Computed values

Q: What does r²SCAN give for Na2PuO2Cl4 (No. 12)?
A: The effective DOS Nv (T = 300 K) is 8.5e+19 per cm³, the E(VB) − E(VB−1) in the spin channel of the valence-band maximum is 0.22 eV and the absolute energy difference between the majority- and minority-spin VBMs is 0.37 eV.

Task: estimate the r²SCAN+rVV10 result for RbMgUTe3 (No. 11).
Answer: effective DOS Nv (T = 300 K) 1.5e+20 per cm³, E(VB) − E(VB−1) in the spin channel of the valence-band maximum 0.00 eV and absolute energy difference between the majority- and minority-spin VBMs 1.62 eV

Task: estimate the r²SCAN result for NaAcTc2O8 (I-4).
Answer: effective DOS Nv (T = 300 K) 9.8e+20 per cm³, E(VB) − E(VB−1) in the spin channel of the valence-band maximum 2.79 eV and absolute energy difference between the majority- and minority-spin VBMs 0.10 eV

Task: estimate the r²SCAN+U result for Sr2Co2O5 (No. 8).
Answer: effective DOS Nv (T = 300 K) 1.1e+20 per cm³, E(VB) − E(VB−1) in the spin channel of the valence-band maximum 0.37 eV and absolute energy difference between the majority- and minority-spin VBMs 0.16 eV

Q: What does r²SCAN+rVV10 give for Cs2NbBr2Cl4 (No. 139)?
A: The effective DOS Nv (T = 300 K) is 3.8e+19 per cm³, the E(VB) − E(VB−1) in the spin channel of the valence-band maximum is 2.45 eV and the absolute energy difference between the majority- and minority-spin VBMs is 2.09 eV.

Task: estimate the r²SCAN result for TlCr2V3S8 (Cm).
Answer: effective DOS Nv (T = 300 K) 4.4e+19 per cm³, E(VB) − E(VB−1) in the spin channel of the valence-band maximum 0.25 eV and absolute energy difference between the majority- and minority-spin VBMs 0.07 eV

Task: estimate the r²SCAN+U result for Sr6UO8 (No. 225).
Answer: effective DOS Nv (T = 300 K) 2.6e+20 per cm³ and E(VB) − E(VB−1) in the spin channel of the valence-band maximum 0.39 eV

Q: What does r²SCAN+rVV10 give for Cs2LiNp3S8 (P1)?
A: The effective DOS Nv (T = 300 K) is 1.8e+20 per cm³, the E(VB) − E(VB−1) in the spin channel of the valence-band maximum is 0.02 eV and the absolute energy difference between the majority- and minority-spin VBMs is 0.73 eV.

Task: estimate the r²SCAN result for SrPtPuO6 (P-31c).
Answer: effective DOS Nv (T = 300 K) 2.8e+20 per cm³, E(VB) − E(VB−1) in the spin channel of the valence-band maximum 0.00 eV and absolute energy difference between the majority- and minority-spin VBMs 0.27 eV

Task: estimate the r²SCAN result for BiScNpO6 (No. 163).
Answer: effective DOS Nv (T = 300 K) 5.2e+20 per cm³, E(VB) − E(VB−1) in the spin channel of the valence-band maximum 0.00 eV and absolute energy difference between the majority- and minority-spin VBMs 0.09 eV

Q: What does r²SCAN+U give for LiUCl5 (No. 15)?
A: The effective DOS Nv (T = 300 K) is 3.2e+20 per cm³, the E(VB) − E(VB−1) in the spin channel of the valence-band maximum is 0.01 eV and the absolute energy difference between the majority- and minority-spin VBMs is 1.30 eV.

Task: estimate the r²SCAN+U+rVV10 result for AgVBr4 (No. 15).
Answer: effective DOS Nv (T = 300 K) 8.1e+19 per cm³, E(VB) − E(VB−1) in the spin channel of the valence-band maximum 0.00 eV and absolute energy difference between the majority- and minority-spin VBMs 0.06 eV

Q: What does r²SCAN give for CaCu3Sn4O12 (No. 204)?
A: The effective DOS Nv (T = 300 K) is 5.2e+20 per cm³, the E(VB) − E(VB−1) in the spin channel of the valence-band maximum is 0.00 eV and the absolute energy difference between the majority- and minority-spin VBMs is 0.50 eV.

Task: estimate the r²SCAN result for BaAgCuF6 (No. 149).
Answer: effective DOS Nv (T = 300 K) 2.1e+21 per cm³, E(VB) − E(VB−1) in the spin channel of the valence-band maximum 0.00 eV and absolute energy difference between the majority- and minority-spin VBMs 0.18 eV

Q: What does r²SCAN give for KNiAu3(CN)6 (P312)?
A: The effective DOS Nv (T = 300 K) is 3.7e+19 per cm³, the E(VB) − E(VB−1) in the spin channel of the valence-band maximum is 0.00 eV and the absolute energy difference between the majority- and minority-spin VBMs is 0.15 eV.

Q: What does r²SCAN give for CsPu(AsO4)2 (P-3)?
A: The effective DOS Nv (T = 300 K) is 6.1e+20 per cm³, the E(VB) − E(VB−1) in the spin channel of the valence-band maximum is 0.00 eV and the absolute energy difference between the majority- and minority-spin VBMs is 0.27 eV.

Q: What does r²SCAN+U+rVV10 give for Sr2CrCl6 (No. 14)?
A: The effective DOS Nv (T = 300 K) is 6.7e+20 per cm³, the E(VB) − E(VB−1) in the spin channel of the valence-band maximum is 0.00 eV and the absolute energy difference between the majority- and minority-spin VBMs is 2.42 eV.

Q: What does r²SCAN+U give for CsCoRuF6 (No. 2)?
A: The effective DOS Nv (T = 300 K) is 5.6e+20 per cm³, the E(VB) − E(VB−1) in the spin channel of the valence-band maximum is 0.27 eV and the absolute energy difference between the majority- and minority-spin VBMs is 0.36 eV.

Task: estimate the r²SCAN result for LiNp4O12 (No. 2).
Answer: effective DOS Nv (T = 300 K) 1.1e+21 per cm³, E(VB) − E(VB−1) in the spin channel of the valence-band maximum 0.15 eV and absolute energy difference between the majority- and minority-spin VBMs 0.62 eV

Q: What does r²SCAN give for Na4ZnNp3N8 (R-3m)?
A: The effective DOS Nv (T = 300 K) is 2.1e+20 per cm³, the E(VB) − E(VB−1) in the spin channel of the valence-band maximum is 0.09 eV and the absolute energy difference between the majority- and minority-spin VBMs is 0.07 eV.

Q: What does r²SCAN give for Ca2NpS4 (No. 55)?
A: The effective DOS Nv (T = 300 K) is 6.7e+19 per cm³, the E(VB) − E(VB−1) in the spin channel of the valence-band maximum is 0.14 eV and the absolute energy difference between the majority- and minority-spin VBMs is 0.86 eV.

Task: estimate the r²SCAN+U result for Pb2MnV2O8(OH) (No. 11).
Answer: effective DOS Nv (T = 300 K) 2.6e+20 per cm³, E(VB) − E(VB−1) in the spin channel of the valence-band maximum 0.32 eV and absolute energy difference between the majority- and minority-spin VBMs 0.66 eV

Task: estimate the r²SCAN+U result for Sr2La2CoW2O12 (R-3m).
Answer: effective DOS Nv (T = 300 K) 4e+20 per cm³, E(VB) − E(VB−1) in the spin channel of the valence-band maximum 0.15 eV and absolute energy difference between the majority- and minority-spin VBMs 0.35 eV

Q: What does r²SCAN give for Ra2Cu(OH)6 (No. 14)?
A: The effective DOS Nv (T = 300 K) is 2.4e+20 per cm³, the E(VB) − E(VB−1) in the spin channel of the valence-band maximum is 0.00 eV and the absolute energy difference between the majority- and minority-spin VBMs is 0.78 eV.

Task: estimate the r²SCAN+U result for Na3Cr4F12 (No. 148).
Answer: effective DOS Nv (T = 300 K) 3e+20 per cm³ and E(VB) − E(VB−1) in the spin channel of the valence-band maximum 0.01 eV

Task: estimate the r²SCAN+U result for NiCr2Ti3(PO4)6 (No. 1).
Answer: effective DOS Nv (T = 300 K) 5.5e+20 per cm³, E(VB) − E(VB−1) in the spin channel of the valence-band maximum 0.45 eV and absolute energy difference between the majority- and minority-spin VBMs 2.09 eV

Q: What does r²SCAN+U+rVV10 give for Cs5RbZnCoO5 (No. 8)?
A: The effective DOS Nv (T = 300 K) is 1.1e+21 per cm³, the E(VB) − E(VB−1) in the spin channel of the valence-band maximum is 0.42 eV and the absolute energy difference between the majority- and minority-spin VBMs is 0.21 eV.

Task: estimate the r²SCAN+U+rVV10 result for Cr3SeI4Cl3 (No. 156).
Answer: effective DOS Nv (T = 300 K) 6.2e+19 per cm³, E(VB) − E(VB−1) in the spin channel of the valence-band maximum 0.00 eV and absolute energy difference between the majority- and minority-spin VBMs 0.10 eV

Task: estimate the r²SCAN+U result for Ba3Cr2SbO9 (No. 40).
Answer: effective DOS Nv (T = 300 K) 4.2e+20 per cm³, E(VB) − E(VB−1) in the spin channel of the valence-band maximum 0.00 eV and absolute energy difference between the majority- and minority-spin VBMs 0.83 eV

Q: What does r²SCAN+U give for TiF3 (No. 15)?
A: The effective DOS Nv (T = 300 K) is 1.2e+21 per cm³ and the E(VB) − E(VB−1) in the spin channel of the valence-band maximum is 0.00 eV.

Task: estimate the r²SCAN result for Sr2Cu3O4Cl2 (No. 139).
Answer: effective DOS Nv (T = 300 K) 7.4e+19 per cm³, E(VB) − E(VB−1) in the spin channel of the valence-band maximum 0.95 eV and absolute energy difference between the majority- and minority-spin VBMs 0.48 eV

Task: estimate the r²SCAN+U result for Ba3Fe(BO3)3 (No. 148).
Answer: effective DOS Nv (T = 300 K) 5.8e+20 per cm³, E(VB) − E(VB−1) in the spin channel of the valence-band maximum 0.00 eV and absolute energy difference between the majority- and minority-spin VBMs 0.10 eV